Computed values

crystal; space group; method; result
Ni; -; EAM (force field); "volume of the unit cell 43.60 Å³; number of atoms in the cell 4; volume per atom 10.90 Å³"
ZnSiO3; P-1, No. 2; r2SCAN meta-GGA; "volume of the unit cell 124.0 Å³; number of formula units Z 2"
ZnO; -; SevenNet-l3i5 (machine-learned potential); volume of the unit cell (4 atoms) 49.66 Å³
Be4SO3; Amm2, No. 38; r2SCAN meta-GGA; "volume of the unit cell 142.2 Å³; number of atoms in the cell 16"